Simulation summary

Within r2SCAN, Ca₄Au₄AsP₃ (Imm2, No. 44) is found to have a volume of the unit cell of 508.9 Å³ and a number of formula units Z of 2. InAsF₄ (Cmmm, No. 65) was studied in PET-MAD-S 1.6 (machine-learned potential), where its unit cell volume (Z = 2) equals 221.7 Å³. Within r2SCAN, Ti₂Ru₂PtTe (I-4m2, No. 119) is found to have a volume of the conventional unit cell of 447.4 Å³ and a number of atoms in the cell of 24. NbSSe (P-3m1, No. 164) was studied in rev-vdW-DF2, where its conventional cell volume (Z = 2) equals 121.7 Å³. Rb₃AuBr₂ (Immm, No. 71) was studied in vdW-DF2, where its unit-cell volume (Z = 2) equals 520.0 Å³. Within HSE06+D3(BJ), ZrSn₂S₃Se₃ (P3m1, No. 156) is found to have a volume of the conventional unit cell of 205.3 Å³, a number of atoms in the cell of 9 and a volume per atom of 22.81 Å³. Au₂CuSn (Fm-3m, No. 225) was studied in SevenNet-0 (machine-learned potential), where its unit cell volume (16 atoms) equals 293.5 Å³. HfZr₃Pt₂ (P4mm, No. 99) was studied in HSE06, where its unit cell volume equals 118.4 Å³ and its number of formula units Z equals 1. Within r2SCAN, ordered GeSe₀.₂S₀.₈ (C2/m, No. 12) is found to have a volume of the unit cell (20 atoms) of 404.6 Å³. Within r2SCAN+rVV10, Sn₂PtS₃Te₃ (P3m1, No. 156) is found to have a unit-cell volume of 231.7 Å³ and a number of atoms in the cell of 9. Li₃ClF₆ (Cm, No. 8) was studied in HSE06, where its volume of the conventional unit cell (20 atoms) equals 230.0 Å³. Within PET-OMat-S (machine-learned potential), Li₂ScMnSe₄ (P2/m, No. 10) is found to have a conventional cell volume (Z = 1) of 159.4 Å³. BaSr(CO₃)₂ (Pmn2₁, No. 31) was studied in r2SCAN, where its conventional cell volume (20 atoms) equals 282.6 Å³. Within PBEsol, Ti₃SiN₂ (P6₃/mmc, No. 194) is found to have a volume of the conventional unit cell (Z = 2) of 133.1 Å³. Within PBE, SrSn (Cmcm, No. 63) is found to have a unit cell volume of 282.5 Å³ and a number of formula units Z of 4. Within r2SCAN, PbBiAs₂ (R3m, No. 160) is found to have a volume of the conventional unit cell (hexagonal axes, Z = 3) of 329.6 Å³. Co₄NbV₃ (I4/mmm, No. 139) was studied in SOGGA, where its cell volume (Z = 2) equals 188.5 Å³. cubic SiP₂ was studied in r2SCAN, where its cell volume equals 187.1 Å³ and its number of formula units Z equals 4. Hf₃Zr₄Ti (Pmm2, No. 25) was studied in r2SCAN, where its unit cell volume equals 178.2 Å³ and its number of formula units Z equals 1. LiAuO₂ (C2/m, No. 12) was studied in r2SCAN, where its cell volume (8 atoms) equals 90.08 Å³. SiO(SO₄) (C2/c, No. 15) was studied in HSE06, where its unit cell volume (Z = 4) equals 283.6 Å³. Pt₃Au₆ZnHg₂ (Cmm2, No. 35) was studied in r2SCAN, where its unit-cell volume equals 413.1 Å³, its number of formula units Z equals 2 and its volume per atom equals 17.21 Å³. InAl₂BAs₄ (R3m, No. 160) was studied in PBEsol, where its unit cell volume (hexagonal axes, 24 atoms) equals 523.3 Å³. Within optB88-vdW, Ca₃Pd₆SnPb₂ (Immm, No. 71) is found to have a cell volume V of 493.6 Å³ and a number of formula units Z of 2. Within r2SCAN, La2MnFeO6 (R-3) is found to have a unit cell volume (hexagonal axes) of 352.4 Å³ and a number of formula units Z of 3. Within PBE, Pb₂SnTiO₆ (Pmm2, No. 25) is found to have a conventional cell volume (Z = 1) of 148.8 Å³ and a volume per atom of 14.88 Å³. La₂Pt₈NiPd (P6/mmm, No. 191) was studied in MACE-MPA-0 (machine-learned potential), where its unit cell volume equals 447.2 Å³ and its number of atoms in the cell equals 24. Zn₃Ga (R-3m, No. 166) was studied in PBEsol, where its cell volume (hexagonal axes) equals 180.1 Å³ and its number of atoms in the cell equals 12. ordered Zr₀.₅Ti₀.₅Si (Pmn2₁, No. 31) was studied in PET-MAD-S 1.6 (machine-learned potential), where its unit cell volume (8 atoms) equals 130.2 Å³. Within r2SCAN, Y₂Co₃Ni (R-3m, No. 166) is found to have a cell volume (hexagonal axes, 18 atoms) of 279.0 Å³ and a volume per atom of 15.50 Å³. Within revTPSS, wurtzite SiC is found to have a volume of the conventional unit cell of 41.37 Å³, a number of atoms in the cell of 4 and a volume per atom of 10.34 Å³. CdZn3O4 (Amm2) was studied in TM (remark: doubtful: the cell isn't fully relaxed), where its volume of the unit cell equals 217.7 Å³ and its number of atoms in the cell equals 16.